Simulation summary

compound	symmetry	case	functional	result
TlNiInF6	P312	on the lattice of TlNiGaF6	r²SCAN	B_0 62 GPa
RbBiZnO3	P21/m	-	HSE06	calculated E_g 3.36 eV
K2PbCd2Te4	C2/m	-1% uniaxial strain along [100]	HSE06	distance from Pb to its farthest first-shell neighbor 3.770 Å; average lateral strain 0.164 %
MoRh6Zn	P4/mmm	-	r²SCAN	DOS(E_F) 0.86 per eV per atom
double perovskite Cs2NaHoCl6	-	electron transport	HSE06	absolute Seebeck coefficient S(T = 900 K) at doping level N = 1e+18 cm⁻³ -786 uV/K; absolute Seebeck coefficient S(T = 900 K) at doping level N = 1e+19 cm⁻³ -587 uV/K; absolute Seebeck coefficient S(T = 900 K) at doping level N = 1e+20 cm⁻³ -390 uV/K; absolute Seebeck coefficient S(T = 900 K) at doping level N = 1e+21 cm⁻³ -198 uV/K
Mg2Ga4Sn	P-1	tin-119 Mössbauer spectra	r²SCAN	δ_IS (Sn, rel. to CaSnO3 or SnO2) 2.44 mm/s; quadrupole splitting (QS) at the Sn site 0.74 mm/s; EFG tensor eigenvalue V_zz for Sn -8.00 ×10²¹ V/m²; Sn-site field-gradient asymmetry parameter 0.85
ordered CaAuGa0.5Al1.5	Cm	-	r²SCAN	stiffness coefficient c44 73.7 GPa; stiffness coefficient c55 49.5 GPa; stiffness coefficient c66 41.6 GPa; stiffness coefficient c15 0.5 GPa; stiffness coefficient c25 1.4 GPa; stiffness coefficient c35 0.8 GPa
Hf2RhIrAs2	Pm	As vacancy, site 1b at 0.62 0.5 0.38, in the growth that favours it most	r²SCAN with HSE06 band edges	E_form (E_F at midgap) 3.53 eV